orthorhombic Ag$_3$PSe$_4$ (space group Pmn2$_1$) / r²SCAN (remark: signs depend on the cell's orientation) / electronic contribution to the Pockels coefficient r$_{33}$ 0.61 pm/V / electronic contribution to the Pockels coefficient r$_{23}$ -1.25 pm/V / electronic contribution to the Pockels coefficient r$_{13}$ -0.50 pm/V / electronic contribution to the Pockels coefficient r$_{51}$ -0.50 pm/V / electronic contribution to the Pockels coefficient r$_{42}$ -1.22 pm/V
orthorhombic monocalcium dialuminate (CaAl$_4$O$_7$) (space group Pmn2$_1$) / r²SCAN (remark: signs depend on the cell's orientation) / electronic contribution to the Pockels coefficient r$_{33}$ 0.69 pm/V / electronic contribution to the Pockels coefficient r$_{51}$ -0.04 pm/V / electronic contribution to the Pockels coefficient r$_{23}$ -0.11 pm/V / electronic contribution to the Pockels coefficient r$_{13}$ -0.04 pm/V / electronic contribution to the Pockels coefficient r$_{42}$ -0.11 pm/V